Calculated properties

Bi3Br2NaO4 (Amm2) by r2SCAN meta-GGA -> conventional cell volume 393.2 Å³, number of atoms in the cell 20, volume per atom 19.66 Å³
K3NiO3 (C2/m) by r2SCAN meta-GGA -> conventional cell volume 485.2 Å³, number of atoms in the cell 28
CHf3N2 (P-62m) by DFT (PBEsol) -> conventional cell volume (6 atoms) 72.42 Å³
B4As3P (I-42m) by r2SCAN meta-GGA -> conventional cell volume 420.8 Å³, number of atoms in the cell 32
B2 CuPd by r2SCAN meta-GGA -> conventional cell volume 26.46 Å³, number of formula units Z 1, volume per atom 13.23 Å³
AsCo2S2Sb (P21) by rev-vdW-DF2 -> conventional cell volume 185.3 Å³, number of atoms in the cell 12
Cl2O8Ti3Y2 (Pbcn) by r2SCAN meta-GGA -> conventional cell volume (60 atoms) 825.0 Å³
AuBiCuIn (P3m1) by PET-OMat-S (machine-learned potential) -> conventional cell volume 90.40 Å³, number of atoms in the cell 4
CeO2 (cerium dioxide) (I41/amd) by MACE-MPA-0 (machine-learned potential) -> conventional cell volume (12 atoms) 219.2 Å³
SrSi (R-3m) by MACE-MPA-0 (machine-learned potential) -> conventional cell volume (hexagonal axes, Z = 6) 369.1 Å³
cubic quadruple perovskite BiMn7O12 by r2SCAN meta-GGA -> conventional cell volume 412.4 Å³, number of formula units Z 2
Mg2NCl (R-3m) by DFT (PBE) -> conventional cell volume (hexagonal axes, Z = 3) 172.0 Å³